Computed values

crystal  symmetry  system  method  result
RuAuZn2  Fm-3m  -  PBEsol+DMFT  electronic specific-heat coefficient γ 4.628 mJ/(mol K²)
VCo2Ga  Fm-3m  (110) surface, 6.0 Å film  PBEsol+DMFT  electronic specific-heat coefficient γ 14.072 mJ/(mol K²)
antiperovskite Li₃OBr  Pm3̄m, #221  -  r²SCAN  phonon entropy at 50 K 7.0 J/(mol K); phonon entropy at 100 K 27.0 J/(mol K); phonon entropy at 200 K 72.5 J/(mol K); phonon entropy at 298 K 110.5 J/(mol K); phonon entropy at 600 K 189.0 J/(mol K); phonon entropy at 1000 K 251.0 J/(mol K)
Ta₂NiAl₃  R3̄m, #166  -  PBEsol+DMFT  electronic specific-heat coefficient γ 7.290 mJ/(mol K²)